Simulation summary

crystal  symmetry  case  method  remark  result
Fm-3m Au(111)/Cmce BaSiN2(010) interface  -  -  r²SCAN+rVV10  this method failed a lab check: work of separation  work of separation 0.91 J/m²
beta-Si3N4  -  Si-O pair (Si_N–O_N)  r2SCAN  -  transition level above valence band (+2/0) 1.86 eV; transition level above valence band (0/-1) 3.26 eV; transition level above valence band (-1/-2) 3.78 eV
tetragonal Zr6MoRh  I4/mmm, tetragonal  -  r2SCAN  -  absorption of a small sphere in water (400 to 700 nm) 12 μm²/μm³; absorption of a small sphere in water (700 to 1350 nm) 5.0 μm²/μm³
CaNbN2  R-3m  -  r2SCAN  -  shear modulus 147 GPa; Young's modulus 357 GPa; Poisson ratio 0.21; density 5.53 g/cm³; hydrostatic bulk modulus 206 GPa; universal anisotropy index 0.09
orthorhombic SrCaAu2Zn  Imm2, orthorhombic  ε = +2% along [001], all other strain components zero  PBEsol  -  lowest optical phonon at the zone centre (negative if imaginary) 55.05 cm⁻¹
Ca2Ir3GaGe4  P-4m2  -  r2SCAN  -  field gradient Vzz (Ca) 1.52 ×10²¹ V/m²; field gradient's asymmetry (Ca) 0.26; quadrupole coupling size (Ca) 1.50 MHz; highest NQR line (Ca) 0.318 MHz; field gradient Vzz (Ga) -1.90 ×10²¹ V/m²; field gradient's asymmetry (Ga) 0.00
rhombohedral VTiCN  R3m, rhombohedral  at 2.5 GPa  GFN1-xTB (tight binding)  -  volume 9 Å³/atom
hexagonal RbZnAs  P-6m2, hexagonal  -  WC  doubtful: the gap is so narrow that the bands may be crossed or inverted  theoretical smallest direct gap 0.181 eV
monoclinic SnTaO3  C2, monoclinic  Sn vacancy, 2a site at x = 0, y = 0.33, z = 0, growth conditions giving the lowest defect formation energy  r²SCAN with HSE06 band edges  further charges may be stable; From another starting structure this defect rearranged the whole cell, so a lower form exists, its energies are upper limits, and its levels may be wrong  formation energy with Fermi level in mid gap 0.86 eV
tetragonal Pt2InSn  P4/mmm, tetragonal  -  HSE06  -  lowest optical phonon at the zone centre (negative if imaginary) 28.05 cm⁻¹
cubic Na4Ga3Ge3O12I  P-43n, cubic  at T = 300 K  r2SCAN  -  frequency below which heat is carried (50%) 33 cm-1; frequency below which heat is carried (90%) 120 cm-1
orthorhombic TaPd5  Cmmm, orthorhombic  -  r2SCAN  -  field gradient Vzz (Ta) -3.92 ×10²¹ V/m²; field gradient's asymmetry (Ta) 0.05; quadrupole coupling size (Ta) 301 MHz; highest NQR line (Ta) 64.5 MHz